Calculated properties

Within PBE, MgO is found to have a volume of the unit cell (8 atoms) of 78.48 Å³.